Formula, Symmetry, Method, Result
Ni4Si3Ti, "R3, no. 146", PBEsol, "unit cell volume (hexagonal axes, 24 atoms) 280.7 Å³"
AlC4Hf2Zr, "Pmmm, no. 47", r2SCAN+SOC, unit cell volume (8 atoms) 96.83 Å³
Cu2O4Th, "I41/a, no. 88", r2SCAN, unit cell volume (Z = 4) 333.2 Å³; volume per atom 11.90 Å³
LiMn2P3Zn2, "Cm, no. 8", r2SCAN+rVV10, unit cell volume 270.6 Å³; number of atoms in the cell 16; volume per atom 16.91 Å³